HSE06 run on BaY2O4 in Pnma, O vacancy, site 4c at 0.07 0.25 0.57 (remark: further charges may be stable) finished: E_ZPL (hole capture, initial charge +1) = 3.10 eV, reorganization energy for hole capture by the q = +1 defect = 0.94 eV, mean energy of the phonons coupled to hole capture by a centre of charge +1 = 47 meV, lower limit on the Huang–Rhys factor for hole capture by a center of charge +1 = 19.8, classical energy barrier for hole capture by multiphonon emission at charge +1 = 1.25 eV, peak emission energy Eem for hole capture at charge +1 (if radiative) = 2.17 eV